LaRuGeSi<sub>2</sub> (space group Fmm2) | GGA-PBEsol | unit cell volume (Z = 4) 365.5 Å³ | volume per atom 18.27 Å³
Nb<sub>2</sub>CrAg (space group P4/mmm) | vdW-DF3-opt2 | unit-cell volume 65.23 Å³ | number of atoms in the cell 4
CsRbTcI<sub>6</sub> (space group P312) | r²SCAN+rVV10 | volume of the unit cell 453.2 Å³ | number of formula units Z 1
B3 ZnO | AFQMC | unit cell volume (8 atoms) 95.16 Å³ | volume per atom 11.90 Å³
thortveitite-type Sc<sub>2</sub>Ge<sub>2</sub>O<sub>7</sub> | r²SCAN | volume of the conventional unit cell (22 atoms) 275.0 Å³
Pd<sub>8</sub>Au<sub>2</sub>Hg (space group C2/m) | r²SCAN | unit-cell volume 347.8 Å³ | number of atoms in the cell 22
PtAc<sub>6</sub>I<sub>10</sub> (space group P-1) | r²SCAN+rVV10 | unit-cell volume 774.5 Å³ | number of atoms in the cell 17
Ra<sub>4</sub>BiAsO (space group P4/nmm) | r²SCAN | conventional cell volume 546.1 Å³ | number of atoms in the cell 14